crystal	space group	system	method	lowest zone-centre optic mode frequency (negative when imaginary) [1/cm]
intermetallic FePt₂Ni	No. 123	-2.25% axial strain in the [001] direction	r2SCAN meta-GGA	107.0